r2SCAN shifted to the HSE06 gap run on BiAuO3 [Cmcm] finished: refractive index in the long-wavelength limit = 2.73, ε_∞ = 7.48, optical constant n at 589 nm = 3.20, optical anisotropy Δn in the long-wavelength limit = 0.933, birefringence Δn at 589 nm = 1.684, absorption threshold for vertical transitions at α = 1 μm⁻¹ = 2.32 eV